First-principles data

According to a symmetry test for polarity (on r2SCAN+D4's structure), C2H2O4 (space group P21/c) has an ideal switching field of 0.0 MV/cm.
According to a switching path (energies and Berry phases in r2SCAN+rVV10), PI3 (space group R3, No. 146) has an ideal switching field of 13.3 MV/cm.
At the a switching path level, TlOH·H2O (space group Pc, No. 7) shows an ideal switching field of 19.0 MV/cm.
At the a switching path (energies and Berry phases in r2SCAN+U) level, Bi7Ni2Fe3O18 (space group P3) shows an ideal switching field of 19.5 MV/cm.